First-principles data

MgCdTe2 (space group Pmn21), Li on Mg's site by DD-RSH-CAM (remark: further charges may be stable) -> (+/-) CTL above the VBM 0.44 eV, (+/-) CTL below the CBM 2.47 eV
Cs4VS4 (space group P42/nmc) by r2SCAN+rVV10 shifted to the HSE06 gap -> theoretical optical absorption onset relative to Eg 0.17 eV, direct absorption coefficient at 589 nm 8.5 per μm, ideal solar cell efficiency for a 0.5 μm thick absorber with direct absorption only 8.0 %
monoclinic VTiLa2O6 (space group P21/c, No. 14) by r2SCAN+U shifted to the HSE06 gap -> refractive index in the long-wavelength limit 2.51, high-frequency relative permittivity 6.31, refractive index n (λ = 589 nm) 3.99, long-wavelength birefringence 0.019, birefringence Δn at 589 nm 0.317, direct optical absorption onset E_onset at 1 μm⁻¹ 1.90 eV
InGaAs (In content 18.75%)/Al0.8125Ga0.1875As0.8125P0.1875, pseudomorphic on Al0.6875Ga0.3125As(110) by HSE06 + SOC -> barrier height for electrons going from the first layer to the second layer 0.289 eV, barrier height for holes going from the first layer to the second layer 0.624 eV, theoretical Eg(first layer) 1.05 eV, theoretical Eg(second layer) 1.96 eV
orthorhombic MgSrF4 (space group Cmc21, No. 36), F vacancy defect, on the 4a site, fractional coordinates 0, 0.47, 0.39 by r2SCAN with HSE06 band edges -> ZPL position for hole capture by a center of charge 0 7.68 eV, relaxation energy for hole capture in charge state 0 2.48 eV, mean phonon energy ħω for hole capture at q = 0 39 meV, lower bound on the Huang–Rhys factor S for hole capture in charge state 0 63.9, classical hole capture barrier (q = 0) 2.71 eV, emission peak energy for radiative hole capture in charge state 0 5.19 eV
a-Co–Zr–B (78 at.% Co, 15 at.% Zr and 7 at.% B) by r2SCAN (remark: a learned potential made the glass) -> mass density ρm 8.26 g/cm^3
cubic BeNi2Si (space group Fm-3m, No. 225) by PBEsol -> shear elastic modulus 78 GPa, Young's modulus 210 GPa
SrMg2O3 (space group P-3m1) by r2SCAN -> crystallographic density Dx 4.38 g/cm^3, energy relative to competing phases 205 meV/atom, cohesive energy (E_coh) 5.06 eV atom⁻¹
orthorhombic SnNiLa2 (space group Pnma, No. 62) by r2SCAN -> ΔHf -0.67 eV atom⁻¹
cubic Mn7CoLa8O24 (space group Pm-3m, No. 221) by r2SCAN+U -> volume 11.8 Å³ per atom
cubic Zn2AuMn (space group F-43m, No. 216) by r2SCAN -> density of states at the Fermi level with spin-orbit coupling 0.32 per eV per atom
tetragonal zirconia(001)/spinel magnesium scandium sulfide (110) heterojunction by r2SCAN+rVV10 with HSE06 band edges -> barrier height for holes going from the film to the substrate -2.86 eV, barrier height for electrons going from the substrate to the film 0.221 eV
scheelite-type WBaO4 (space group I41/a, No. 88) by r2SCAN -> temperature derivative of thermal pressure in the a direction at 300 K 1.9 MPa/K, thermal pressure coefficient along the b axis at 300 K 1.9 MPa/K, thermal pressure slope ∂Pth/∂T along c at 300 K 2.4 MPa/K
orthorhombic Rh2PdCoO6 (space group Cmmm, No. 65) by r2SCAN+U -> volume 10.9 Å³ per atom
Sr2Ti2O5 (space group Cc) by r2SCAN+U -> spin splitting between the valence band edges 2.96 eV, opposite-spin conduction band edge above the CBM 0.18 eV
tetragonal ZnAuRhSc (space group I-4m2, No. 119) by r2SCAN -> real part of the dielectric function at 633 nm 0.68, Im(ε) at 633 nm 18
MgSiAsP (space group I212121) by r2SCAN -> distance to the convex hull 5 meV/atom, cohesive energy (E_coh) 3.63 eV atom⁻¹, crystallographic density Dx 2.98 g/cm^3
cubic CsGeBr3 (space group Pm-3m, No. 221), (221) surface plane, CsBr termination above GeBr2, from the bulk band edges by HSE06 -> surface electron affinity (EA) 3.15 eV
hexagonal CePO4 (space group P6222, No. 180), at T = 600 K by r2SCAN+U -> lattice thermal conductivity along the a axis within a single 100 nm grain 1.5 W/(m K), lattice contribution to the thermal conductivity along b within one grain of size 100 nm 1.5 W/(m K), lattice thermal conductivity along the c axis within a single 100 nm grain 2.4 W/(m K)
Ta-ended tantalum nitride (0001) (tungsten carbide type) with a copper(111) overlayer by r2SCAN+rVV10 -> ideal work of separation (W_sep) 4.52 J/m2, min(W_sep, 2γ_metal) 3.71 J/m2, contact angle θ 0 degrees, equilibrium interface separation deq 2.24 Å
monoclinic CuPr2Si2 (space group C2/m, No. 12), (11-3) surface plane by r2SCAN -> work function 3.24 eV
rhombohedral Li4NCl (space group R-3m, No. 166), at T = 300 K by r2SCAN -> lattice thermal conductivity along the a axis within a single 100 nm grain 3.2 W/(m K), lattice contribution to the thermal conductivity along b within one grain of size 100 nm 3.2 W/(m K), lattice thermal conductivity along the c axis within a single 100 nm grain 2.1 W/(m K)
BaHfS3 (space group Pnma), at 300 K by r2SCAN -> 50% thermal conductivity accumulation frequency 49 cm⁻¹, 90% thermal conductivity accumulation frequency 132 cm⁻¹
MnCr2S4 (space group C2/m) by r2SCAN -> one-dimensional rms displacement of Mn atoms at 0 K 0.050 Å, one-dimensional rms displacement of Cr atoms at 0 K 0.042 Å, one-dimensional rms displacement of S atoms at 0 K 0.048 Å